Calculated properties

[r2SCAN] Ba₂Ni₂Cu (Immm, orthorhombic): total magnetic moment = 0.00 μB per formula unit
[r2SCAN+rVV10] Rb₂LiGaF₆ (R3̄m, rhombohedral): total magnetic moment = 0.00 μB per formula unit
[r2SCAN] CdNi₇O₈ (Amm2, orthorhombic) (remark: another spin order may be lower): total magnetic moment = 2.00 μB per formula unit
[r2SCAN] FeOsAl₄ (Pmc2₁, orthorhombic) (remark: another spin order may be lower): total magnetic moment = 1.12 μB per formula unit
[r2SCAN+U] CoF₂ (Fm3̄m, cubic): total magnetic moment = 0.00 μB per formula unit
[r2SCAN+U+rVV10] CsFeCl₄ (Pnma, orthorhombic): total magnetic moment = 0.00 μB per formula unit
[r2SCAN+rVV10] Rb₂Si₄O₉ (P6₃/m, hexagonal): total magnetic moment = 0.00 μB per formula unit
[r2SCAN] MnFe₅Al₂ (P4̄m2, tetragonal): total magnetic moment = 15.01 μB per formula unit